Computed values

Q: What does r²SCAN + spin-orbit coupling give for strontium platinum titanium oxide (Sr₄PtTi₃O₁₂) (#83) (remark: The undoped crystal's own electrons and holes change the coefficient by 10 μV/K or more up to 10¹⁸ per cm³ at 900 K, and the second set's often at heavier doping and lower temperature too. Those values hang on the gap, and on giving electrons and holes the same relaxation time. r2SCAN usually makes a gap too narrow. HSE06 gives these bands a gap of 2.66 eV)?
A: The intrinsic charge-carrier density (ni, 900 K) is 3.2e+16 cm⁻³.